* α-SrSiO3 (C2/c), electrons: r2SCAN + SOC Seebeck coefficient at 900 K and a carrier concentration of 1e+18 cm⁻³ -541 μV K⁻¹, Seebeck coefficient at 900 K and a carrier concentration of 1e+19 cm⁻³ -344 μV K⁻¹, Seebeck coefficient at 900 K and a carrier concentration of 1e+20 cm⁻³ -161 μV K⁻¹
* NiAu<sub>2</sub>GaO<sub>6</sub> (C2/c, monoclinic), for T = 600 K: r2SCAN+U κ<sub>L</sub> ∥ a (within one 100 nm grain) 4.4 W/(m K), b-axis κ<sub>ph</sub> within one 100 nm crystallite 5.0 W/(m K), c-axis lattice thermal conductivity of a single 100 nm grain 2.6 W/(m K)
* Pd<sub>5</sub>Au<sub>6</sub>Zn (Cmmm, orthorhombic): DFT-r2SCAN heat of formation -0.18 eV per atom
* SrCaAu4 (Immm): DFT-r2SCAN unscreened plasma energy of the conduction electrons 5.20 eV, minimum unscreened plasma energy over polarizations 4.25 eV, energy of the lowest plasmon mode 8.12 eV, plasmonic quality factor −ε<sub>1</sub>/ε<sub>2</sub> at 633 nm 0.24, solar absorptance of an opaque sample 44 %, daylight transmittance of a 10 nm film 42 %
* alpha-zinc metaphosphate(010) slab (C2/c, monoclinic), outermost layer 2 O, subsurface Zn, from the bulk band edges: DFT-r2SCAN surface electron affinity (EA) 4.44 eV
* β-silver vanadium trioxide (Cm, monoclinic), electrons: r2SCAN + SOC peak thermoelectric power factor per relaxation time at room temperature 10 ×10¹⁰ W/(m K² s), peak thermoelectric power factor per relaxation time at 600 K 20 ×10¹⁰ W/(m K² s), peak thermoelectric power factor per relaxation time at 900 K 22 ×10¹⁰ W/(m K² s)
* CoBaBr4 (I4_1/amd): DFT-HSE06 maximum absolute local magnetic moment on Co (atomic-sphere integration) 2.62 μ_B
* TaC(100)/single-layer arsenene junction: r2SCAN+rVV10 with HSE06 band edges (remark: this method failed a lab check: a barrier's change between two contacts, against spectra) Schottky barrier Φ<sub>n</sub> 0.286 eV, Schottky barrier Φ<sub>p</sub> 1.818 eV
* Ba<sub>2</sub>RuInO<sub>6</sub> (Fm-3m, cubic): PBEsol+SOC (remark: not the ground state) largest single-site spin moment (m<sub>max</sub>) 1.865 μ_B, largest orbital moment magnitude on any atom 0.040 μ_B
* Rb5AgBi2 (P63/mmc): r2SCAN+rVV10 convex hull distance ΔE<sub>hull</sub> 18 meV/atom, cohesive energy 1.97 eV per atom, density 4.32 g/cm³, SOC-corrected formation energy -0.416 eV per atom
* Li<sub>2</sub>CN<sub>2</sub>(101) on top of CaCrO<sub>4</sub>(101): r2SCAN+rVV10 with HSE06 band edges valence band offset (film relative to the substrate) 2.56 eV, conduction band offset (film relative to the substrate) 3.92 eV
* C<sub>8</sub>H<sub>14</sub>AgNO<sub>5</sub>S (P-1, triclinic): r2SCAN + SOC r2SCAN-calculated gap including spin-orbit effects 3.40 eV
* CdTlSbTe (R3m, rhombohedral): DFT-PBEsol (remark: without LO-TO splitting) maximum zone-center phonon frequency (no LO-TO splitting) 150 cm⁻¹
* Nb6AlTe (Pm-3): DFT-r2SCAN interband ε<sub>2</sub> at 0.5 eV 78, interband ε<sub>2</sub> at 0.75 eV 67, interband ε<sub>2</sub> at 1 eV 48, interband ε<sub>2</sub> at 1.25 eV 50, interband ε<sub>2</sub> at 1.5 eV 38, interband ε<sub>2</sub> at 2 eV 27
* BaCaBi<sub>2</sub>O<sub>4</sub>I<sub>2</sub> (Amm2, orthorhombic), biaxially strained by +1% in the (001) plane: DFT-r2SCAN lowest zone-centre optic mode frequency (negative when imaginary) 43.67 cm⁻¹, mean electronic dielectric constant ε<sub>∞</sub> 4.543, static refractive index n(0) averaged over directions 2.131
* Sr<sub>2</sub>CdPBi (Cmc2<sub>1</sub>, orthorhombic): MACE-MPA-0+D3(BJ) (machine-learned potential) volume per atom 29.5 Å³/atom
* film of crystalline AuIr on amorphous HfO<sub>2</sub>, interfacial oxygen 4.5 nm⁻²: r2SCAN with HSE06 band edges (remark: a learned potential made the glass; doubtful) Schottky barrier Φ<sub>p</sub> 1.896 eV
* Al5Sb3Te3 (Pmm2): r2SCAN+rVV10 specific isochoric heat capacity c<sub>v</sub> at T = 298 K 0.284 J/g·K
* Ca<sub>2</sub>MgPd<sub>4</sub>Sb<sub>3</sub> (P-4m2, tetragonal): DFT-r2SCAN CIE L* 76, color coordinate a* -2, CIE b* 15, colour coordinate C* (CIELAB) 15
* Y<sub>2</sub>Se<sub>2</sub>S (Cmcm, orthorhombic), for T = 600 K: DFT-r2SCAN 50% thermal conductivity accumulation frequency 73 cm⁻¹, 90% thermal conductivity accumulation frequency 204 cm⁻¹
* MnBeZn<sub>2</sub>O<sub>4</sub> (I-42m, tetragonal), using the MgBeZn<sub>2</sub>O<sub>4</sub> cell parameters: r2SCAN+rVV10 magnetic moment per atom 0.62 μB per atom
* Mn5Si3-type Zr<sub>5</sub>Si<sub>3</sub> (P6<sub>3</sub>/mcm, hexagonal): DFT-r2SCAN density 5.82 g/cm³, energy relative to the most stable decomposition products 22 meV/atom, electronic DOS g(E<sub>F</sub>) 0.37 per eV per atom [experimental value: density = 6.04 g/cm³ (X-ray)]
* CsAgPo (P4/nmm, tetragonal), biaxially strained by +1% in the (001) plane: DFT-PBEsol volume per atom 36.7 Å³/atom
* Y<sub>6</sub>CAs<sub>2</sub> (P2<sub>1</sub>/c, monoclinic): DFT-r2SCAN C<sub>11</sub> 102 GPa, C<sub>12</sub> 42.2 GPa, C<sub>13</sub> 33.9 GPa, C<sub>22</sub> 131 GPa, C<sub>23</sub> 53.0 GPa, C<sub>33</sub> 102 GPa